Calculated properties

* NbSi2C3 in P6_3mc, No. 186: MS-PBEl volume 11.7 Å³/atom
* NbRh2Al in P4/mmm: DFT-LDA volume 14.0 Å³/atom